{"formula": "Sc4Co3Pt intermetallic", "sg": "Pmmm, No. 47", "xc": "r²SCAN", "G [GPa]": 65.8, "E [GPa]": 165, "transverse contraction ratio": 0.26, "volumetric mass density [g/cm³]": 7.09, "bulk modulus B [GPa]": 113, "A^U": 0.00}
{"formula": "Ge2MoO7", "sg": "C2, No. 5", "xc": "r²SCAN", "G [GPa]": 48, "E [GPa]": 123}